Simulation summary

Compound	Symmetry	System	Functional	Result
CoIn4	Pm-3m	-	LAK	density of states within about 0.2 eV of the Fermi level 0.392 states/eV per atom
Y2ZnIn	Fm-3m	+0.5% biaxial strain in the (110) plane	r2SCAN+SOC	density of states within about 0.2 eV of the Fermi level 0.642 states/eV per atom; mean Fermi velocity 3.773 10⁵ m/s; energy relative to the unstrained cell 0.521 meV/atom; mean in-plane stress, positive in tension 0.681 GPa